Simulation summary

Aluminum on the magnesium site in ordered Mg0.25Cd0.75Te [I-42m] was studied in r2SCAN+rVV10 with HSE06 band edges, where its (+/0) thermodynamic transition level below the conduction band edge equals 0.02 eV.